[DFT (PBE)] Ca2TiSnO6 (P4/mmm): unit cell volume (Z = 1) = 125.9 Å³, volume per atom = 12.59 Å³
[DFT (r2SCAN)] MgZn2Te3 (P3m1, No. 156): unit cell volume = 181.5 Å³, number of atoms in the cell = 6, volume per atom = 30.25 Å³
[hybrid DFT (HSE06)] K2CdGeS4 (I-4, No. 82): unit cell volume = 441.5 Å³, number of formula units Z = 2, volume per atom = 27.59 Å³
[hybrid DFT (HSE06)] chalcopyrite CuAlS2 (I-42d, No. 122): unit cell volume = 296.3 Å³, number of atoms in the cell = 16
[DFT (r2SCAN)] Nb6Ni16Si7 G phase: unit cell volume = 1392 Å³, number of formula units Z = 4, volume per atom = 12.00 Å³
[rev-vdW-DF2] TaNiSi2 (I4/mmm): unit cell volume (8 atoms) = 108.4 Å³
[DFT (PBEsol)] Fr4OCl2 (I4/mmm, No. 139): unit cell volume = 590.3 Å³, number of atoms in the cell = 14, volume per atom = 42.17 Å³
[DFT (r2SCAN)] Cs2NiO2 (I4/mmm, No. 139): unit cell volume = 263.0 Å³, number of atoms in the cell = 10
[r2SCAN+rVV10] Cu2CdGeS3Se (Cm, No. 8): unit cell volume (16 atoms) = 324.4 Å³
[DFT (PBEsol)] TiNb2Cd (P42/mmc, No. 131): unit cell volume = 141.3 Å³, number of atoms in the cell = 8
[DFT (PBEsol)] Ti6WIr5 (Cmmm): unit cell volume (Z = 2) = 351.9 Å³, volume per atom = 14.66 Å³
[PET-OMAD-S (machine-learned potential)] half-Heusler TiIrSb (F-43m, No. 216): unit cell volume = 229.1 Å³, number of atoms in the cell = 12
[BLYP] beta′-TiNi2Al: unit cell volume = 211.3 Å³, number of atoms in the cell = 16
[DFT (r2SCAN)] AgScSe2 (R3m, No. 160): unit cell volume (hexagonal axes, 12 atoms) = 285.6 Å³
[DFT (PBEsol)] CsAlTe2 (Ama2, No. 40): unit cell volume (16 atoms) = 705.4 Å³
[SevenNet-0 (machine-learned potential)] GeSi3O8 (R3m, No. 160): unit cell volume (hexagonal axes) = 654.7 Å³, number of atoms in the cell = 36
[PET-OMat-S (machine-learned potential)] FeCoPtPdNi8 (Pm, No. 6): unit cell volume (Z = 1) = 141.0 Å³
[MACE-MPA-0 (machine-learned potential)] USiS (P4/nmm, No. 129): unit cell volume = 112.0 Å³, number of formula units Z = 2, volume per atom = 18.67 Å³
[DFT (PBEsol)] Cu3O2Se (P-6m2, No. 187): unit cell volume = 161.0 Å³, number of formula units Z = 2
[rev-vdW-DF2] MgHgTe2 (P3m1, No. 156): unit cell volume = 143.9 Å³, number of formula units Z = 1
[revTPSS] Ag7In (Fm-3m, No. 225): unit cell volume = 549.9 Å³, number of formula units Z = 4, volume per atom = 17.18 Å³
[PBE+U] EuMnSi (Pnma, No. 62): unit cell volume (12 atoms) = 275.2 Å³
[r2SCAN+D3(BJ)] NbV2SiC4 (P3m1, No. 156): unit cell volume = 93.10 Å³, number of atoms in the cell = 8
[DFT (PBE)] CuAu-ordered GaInP2: unit cell volume = 94.18 Å³, number of formula units Z = 1
[r2SCAN+D3(BJ)-ATM] C8H12O4 (P-1, No. 2): unit cell volume = 192.0 Å³, number of atoms in the cell = 24, volume per atom = 7.998 Å³
[DFT (r2SCAN)] DyErY2N4 (P2/m, No. 10): unit cell volume (8 atoms) = 115.8 Å³
[PET-OMat-S (machine-learned potential)] TiTa2C3 (P-3m1, No. 164): unit cell volume = 65.50 Å³, number of formula units Z = 1
[r2SCAN+rVV10] BiHg3SeS3Br (P63mc): unit cell volume (18 atoms) = 477.7 Å³
[DFT (r2SCAN)] TbNbO4 (P2/c, No. 13): unit cell volume (Z = 2) = 147.7 Å³
[r2SCAN+D3(BJ)] Bi2SSeTe (Pm): unit cell volume = 301.3 Å³, number of formula units Z = 2
[HSE06+D3] Bi4As2Se3 (P-3m1, No. 164): unit cell volume = 237.4 Å³, number of formula units Z = 1
[DFT (PBE)] Ir2PtNiSi4 (Pm, No. 6): unit cell volume (8 atoms) = 114.3 Å³, volume per atom = 14.29 Å³